Cu2Al6O5(BO3)4 (Cm) by r²SCAN+U => energy above hull 8 meV/atom, density 3.16 g/cm³
Cs2LiPO4 (Cmc2_1) by DFT-r2SCAN => energy above hull 0.0 meV/atom, cohesive energy 4.66 eV/atom, density 4.31 g/cm³
Cu2Fe3Nb(PO4)6 (P1) by r²SCAN+U => energy above hull 41 meV/atom, density 3.62 g/cm³
Cu3Co3Te2O12 (I213) by r²SCAN+U => energy above hull 18 meV/atom, density 6.13 g/cm³, formation energy with spin-orbit coupling -1.119 eV/atom
Li2SrCeCl8 (P2/m) by r²SCAN+rVV10 => energy above hull 73 meV/atom, cohesive energy 3.99 eV/atom, density 2.75 g/cm³
Cm5Re2O12 (C2/m) by DFT-r2SCAN => energy above hull 6 meV/atom, cohesive energy 6.54 eV/atom, density 11.12 g/cm³, net moment 0.00 μB per formula unit, formation energy with spin-orbit coupling -2.934 eV/atom
CsBiCrCl6 (C2) by r²SCAN+U+rVV10 => energy above hull 63 meV/atom, density 3.29 g/cm³, formation energy with spin-orbit coupling -1.424 eV/atom
Ca5(PO4)3Br (P6_3/m) by DFT-r2SCAN => energy above hull 0.0 meV/atom, cohesive energy 5.77 eV/atom, density 3.37 g/cm³ [experiment: density 3.376 g/cm³ (apatite, X-ray density, from lattice parameters)]
Mg6CrO8 (Fm-3m) by r²SCAN+U => energy above hull 26 meV/atom, density 3.68 g/cm³
Fr2CuF6 (I4/mmm) by DFT-r2SCAN => energy above hull 0.0 meV/atom, density 5.44 g/cm³, formation energy with spin-orbit coupling -2.181 eV/atom
Rb6SrCl8 (Fm-3m) by r²SCAN+rVV10 => energy above hull 24 meV/atom, cohesive energy 3.56 eV/atom, density 2.64 g/cm³
RaAc2MnS5 (I4/mcm) by r²SCAN+rVV10 => energy above hull 0.0 meV/atom, cohesive energy 5.38 eV/atom, density 6.28 g/cm³, formation energy with spin-orbit coupling -2.239 eV/atom